Formula  Symmetry  Theory  Remark  Result
TiNiSi2  Pmn21  PET-OMat-S (machine-learned potential)  -  unit cell volume (Z = 2) 104.6 Å³
Sc2ZrO  Cmmm  r2SCAN+D3(BJ)-ATM  -  volume of the conventional unit cell (8 atoms) 139.2 Å³
LiLaCoAl2  P4/mmm, No. 123  LDA  -  volume of the conventional unit cell (5 atoms) 91.84 Å³; volume per atom 18.37 Å³
InGa5PBi5  Pmm2, No. 25  r2SCAN  -  unit cell volume 369.8 Å³; number of atoms in the cell 12
Ir2InO6  P-31m, No. 162  PBEsol  doubtful  volume of the conventional unit cell 104.2 Å³; number of atoms in the cell 9; volume per atom 11.57 Å³
spinel CdY2Se4  -  CHGNet 0.3.0 (machine-learned potential)  -  conventional cell volume 1653 Å³; number of formula units Z 8
BeSiO3  Cmme, No. 67  r2SCAN  -  volume of the unit cell 230.0 Å³; number of atoms in the cell 20; volume per atom 11.50 Å³
CsSiAsTe  C2/c, No. 15  r2SCAN  -  unit cell volume 2256 Å³; number of formula units Z 16; volume per atom 35.25 Å³